Calculated properties

Q: What does r²SCAN give for rhombohedral Ti5Sn2C4 (R-3m, no. 166)?
A: The mean atomic volume is 13.2 Å³ per atom.

Q: What does GGA-PBEsol give for tetragonal ThCo2B2 (I4/mmm, no. 139)?
A: The bulk resistivity at room temperature is 11.2 micro-ohm cm.

Task: estimate the r2SCAN+rVV10 result for tetragonal Li4TiS4 (I41/amd, no. 141) (nonmagnetic calculation).
Answer: density 2.03 g cm⁻³ and cohesive energy of the solid 4.03 eV/atom

Task: estimate the GGA-PBEsol result for hexagonal WC (P-6m2) (at 10 GPa).
Answer: density of electronic states g(E) within roughly 0.2 eV on either side of the Fermi level 0.145 states/eV per atom

Task: estimate the r2SCANh result for orthorhombic CsNO2 (Amm2, no. 38).
Answer: mean atomic volume 20.4 Å³ per atom

Q: What does GW (G0W0@PBE) give for trigonal CaMg2As2 (P-3m1, no. 164)?
A: The calculated band-gap energy is 2.08 eV.

Q: What does PBE+D3(BJ) give for monoclinic Bi2Sb2SeS3Te2 (Pm, no. 6)?
A: The calculated band-gap energy is 0.76 eV.

Q: What does anisotropic Eliashberg theory in PBEsol give for orthorhombic CaCuIn2 (Cmcm, no. 63)?
A: The anisotropic Eliashberg Tc is 0.0 K.

Q: What does r²SCAN give for orthorhombic LaLuSe3 (Pnma, no. 62)?
A: The mean atomic volume is 27.5 Å³ per atom.

Q: What does WC give for tetragonal InAlP2 (P-4m2, no. 115) (uniaxially strained by -3.6% along [100])?
A: The calculated band-gap energy is 1.16 eV.
When Al0.5In0.5P (alloy, F-43m) is measured, the smallest direct gap is 2.61 eV (film, 6e+17 carriers per cm³, p-type cladding layer in laser structure, photoreflectance).

Q: What does r²SCAN give for tetragonal KBaRe2O6 (P4/mmm, no. 123)?
A: The formation energy from the elements is -2.09 eV/atom.

Q: What does HSE give for rhombohedral KRhTe2 (R-3m, no. 166)?
A: The calculated band-gap energy is 1.01 eV.

Task: estimate the GGA-PBE result for trigonal Th2OsTe2 (P-3m1, no. 164).
Answer: mean atomic volume 34.4 Å³ per atom

Task: estimate the r²SCAN result for hexagonal EuIr2 (P63/mmc, no. 194).
Answer: density 16.17 g cm⁻³, energy above the lowest-energy combination of other phases 18 meV/atom, cohesive energy of the solid 6.04 eV/atom and D(EF) 1.45 per eV per atom

Task: estimate the MACE-MPA-0 (machine-learned potential) result for orthorhombic Ni2GeSi (Pmc21, no. 26) (ε = +3% along [001], all other strain components zero).
Answer: E_strained − E_unstrained 8.230 meV/atom and σ (uniaxial, tension positive) 6.520 GPa

Task: estimate the r²SCAN result for triclinic B2O3 (P1, no. 1).
Answer: density 3.13 g cm⁻³, energy above the lowest-energy combination of other phases 21 meV/atom and cohesive energy of the solid 6.70 eV/atom
When B2O3 (amorphous) is measured, the density is 1.8 g/cm³. When B2O3 (phase not stated) is measured, the cohesive energy is 6.467 eV per atom (heats of formation).

Q: What does r²SCAN give for C11b TaNi2?
A: The density of electronic states g(E) within roughly 0.2 eV on either side of the Fermi level is 0.391 states/eV per atom, the Fermi-surface average of vF is 4.538 10⁵ m/s, the Drude ħω_p (rms average over x, y and z) is 4.260 eV, the basal-plane Drude plasma energy ħω_p is 4.449 eV, the intraband plasma energy for polarisation parallel to the c axis is 3.853 eV and the ⟨ρλ⟩ (orientational average) is 13.51 10⁻¹⁶ Ω m².

Q: What does r²SCAN give for RbFeW2O8 (P-3m1)?
A: The net magnetization is 0.00 μ_B/atom.

Q: What does WC give for cubic AlAs ((110) plane strained biaxially by -0.8%)?
A: The directionally averaged hole effective mass (harmonic mean) is 0.234 mₑ.

Q: What does r²SCAN give for tetragonal RbAlSe2 (I-42d, no. 122)?
A: The density is 3.72 g cm⁻³, the energy above the lowest-energy combination of other phases is 64 meV/atom and the cohesive energy of the solid is 3.65 eV/atom.

Task: estimate the GW (G0W0@PBE) result for cubic Al3InSb4 (P-43m, no. 215).
Answer: calculated band-gap energy 1.24 eV

Task: estimate the r²SCAN result for tetragonal Li3Rh3In2 (I-42d, no. 122) (nonmagnetic calculation).
Answer: formation energy from the elements -0.41 eV/atom

Task: estimate the r²SCAN result for rhombohedral Cd2GeSiO6 (R3, no. 146).
Answer: density 6.46 g cm⁻³, energy above the lowest-energy combination of other phases 87 meV/atom and cohesive energy of the solid 4.69 eV/atom

Q: What does r2SCAN, static, by perturbation theory give for ScWO3F3 (R3)?
A: The static powder d_eff is 4.51 pm/V and the max. static d_eff (all polarizations parallel) is 6.45 pm/V.